Simulation summary

1. RhPtCuSn (F-43m, #216): r2SCAN (remark: elastically unstable) elastic tensor component C11 85.6 GPa, elastic tensor component C12 251 GPa, elastic tensor component C44 89.9 GPa
2. spinel ZnMn2O4: SCAN theoretical smallest valence-to-conduction band separation at the same k-point 1.52 eV [experiment: band gap = 1.7 eV (spinel, p-type)]
3. Mn3O5(OH) (Cm, #8): r2SCAN+U net magnetization 0.50 T
4. ordered CdSe0.25Te0.25S0.5 (Amm2, #38), (100)-plane biaxial strain: +1.6%, cell clamped out of plane: PBEsol theoretical lowest direct band-gap energy E_dir 0.171 eV